Calculated properties

We ran SOGGA on CaWO4 in I41/a and found that its unit cell volume (24 atoms) is 306.2 Å³. We ran r2SCAN+D3 on pyrite-type MnSe$_2$ (remark: D3 may have made this false) and found that its unit cell volume is 256.7 Å³, its number of atoms in the cell is 12 and its volume per atom is 21.39 Å³.